{"compound": "LaNi2Al9", "space_group": "No. 191", "method": "DFT-r2SCAN", "plasma frequency [eV]": 4.45, "rms Fermi velocity [×10⁵ m/s]": 5.60, "resistivity times mean free path [×10⁻¹⁶ Ω m²]": 14.7, "lowest plasma frequency [eV]": 4.35, "highest plasma frequency [eV]": 4.51, "resistivity times mean free path along best axis [×10⁻¹⁶ Ω m²]": 14.7}